DFT results

At the r2SCAN+rVV10 with HSE06 band edges level, Sb replacing Sn in berndtite (SnS$_{2}$) in P-3m1 shows a transition level above valence band (+1/0) of 1.53 eV, a transition level below conduction band (+1/0) of 0.79 eV, a transition level above valence band (0/-1) of 1.74 eV and a transition level below conduction band (0/-1) of 0.58 eV.